First-principles data

At the DFT (LDA) level, BSi2As (space group I-42d, tetragonal) ((100) plane strained biaxially by +1%) shows a cell volume per atom of 16.0 Å³/atom.

According to MACE-MPA-0 (machine-learned potential), IrPt4 (space group I4/m, tetragonal) (uniaxial strain ∥ [110]: +2%, transverse dimensions constant) has a frequency of the lowest Γ-point optical mode (negative values denote imaginary frequencies) of 78.90 cm⁻¹.

At the r²SCAN+rVV10 level, In5Te6 (space group C2/m) shows a second-order elastic constant C11 of 70.4 GPa, a second-order elastic constant C12 of 27.1 GPa, a second-order elastic constant C13 of 29.7 GPa, a second-order elastic constant C22 of 77.7 GPa, a second-order elastic constant C23 of 30.9 GPa and a second-order elastic constant C33 of 69.9 GPa.

At the DFT-HSE06 level, LiBaCeBr6 (space group P-31c) shows a maximum absolute site-projected moment within Ce spheres of 0.99 μB.

At the DFT-r2SCAN level, titanium monosulfide (space group P-6m2, hexagonal) (at p = 4 GPa) shows a dilatation ΔV/V of -2.531 %.

At the r²SCAN+U level, AlCrGeO6 (space group P4_2nm, tetragonal) shows an average volume of aluminum atoms by Bader partitioning of 3.1 Å³, an average volume of chromium atoms by Bader partitioning of 6.3 Å³, an average volume of germanium atoms by Bader partitioning of 6.0 Å³ and an average volume of oxygen atoms by Bader partitioning of 11.2 Å³.

At the DFT-r2SCAN level, MnAl (space group Pmma) shows a 400–700 nm absorption cross section per volume of a sphere in water in the small-particle limit of 16 μm²/μm³ and a 700–1350 nm absorption cross section per volume of a sphere in water in the small-particle limit of 4.2 μm²/μm³.

At the DFT-r2SCAN level, LiScZr15O31 (space group P1) shows a net magnetic moment μ of 0.00 μ_B/atom.

At the r²SCAN with HSE06 band edges level, indium on the zinc site in CuZn3InS5 (space group P1, triclinic) (1a site (0.0, 0.2, 0.4), most favorable growth conditions for the defect) shows a formation energy at the VBM for charge state +1 of -1.02 eV, a formation energy at the VBM for charge state 0 of 1.13 eV and a formation energy at the VBM for charge state -1 of 3.52 eV.

According to WC, PdAuNiSn2 (space group P3m1) has a density of states within about 0.2 eV of the Fermi energy of 0.415 states/eV per atom.

At the r²SCAN+rVV10 level, PrTeCl (space group P4/nmm, tetragonal) shows a r.m.s. amplitude of thermal vibration of Pr along the c-axis at T = 298 K of 0.086 angstrom, an rms displacement of Pr perpendicular to c at 298 K of 0.088 angstrom, a r.m.s. amplitude of thermal vibration of Te along the c-axis at T = 298 K of 0.085 angstrom, an rms displacement of Te perpendicular to c at 298 K of 0.092 angstrom, a r.m.s. amplitude of thermal vibration of Cl along the c-axis at T = 298 K of 0.099 angstrom and an rms displacement of Cl perpendicular to c at 298 K of 0.095 angstrom.

According to DFT-r2SCAN, ScCuSb2 (space group P4/nmm) has a shortest Cu–Sb distance of 2.64 angstrom, a d_NN(Sb–Sb) of 2.96 angstrom and a shortest Sc–Sb distance of 3.08 angstrom.